[DFT (r2SCAN)] tetragonal Y₂RuNi [P4/mmm, #123]: lattice constant a = 3.408 Å, lattice constant c = 6.668 Å, density = 7.239 g/cm³, mean distance to the nearest neighbour = 2.929 Å